formula & symmetry & theory & unscreened plasma frequency [eV] & v_F,rms [×10⁵ m/s] & product of resistivity and mean free path [×10⁻¹⁶ Ω m²] & minimum plasma frequency [eV] & highest plasma frequency ω_p in any direction [eV] & electrical resistivity times electron mean free path (ρ·λ) for transport along the best axis [×10⁻¹⁶ Ω m²] \\
\hline
Ni2RhSb & P4/mmm & r²SCAN & 2.90 & 2.96 & 18.2 & 2.42 & 3.11 & 16.3 \\